First-principles data

crystal	symmetry	functional	result
YFeC2	Amm2	DFT (r2SCAN)	volume of the unit cell 99.60 Å³; number of atoms in the cell 8; volume per atom 12.45 Å³
Na3H2F	Immm	r2SCAN+SOC	unit cell volume 157.3 Å³; number of atoms in the cell 12
ZnNiSc2	P4/mmm	MACE-MPA-0 (machine-learned potential)	unit cell volume 69.02 Å³; number of formula units Z 1; volume per atom 17.25 Å³
CrF4	P41212	DFT (r2SCAN)	cell volume V 236.8 Å³; number of atoms in the cell 20